NaTa(BO3)2 (R-3) / r²SCAN, on the structure from r²SCAN, of the electrons alone, at long wavelengths / index of refraction computed with r²SCAN: 1.816 / birefringence Δn (r2SCAN): 0.255
monoclinic Al₂O₂(O₂) (#12) / r²SCAN, on the structure from HSE06, of the electrons alone, at long wavelengths / index of refraction computed with r²SCAN: 1.703 / birefringence Δn (r2SCAN): 0.178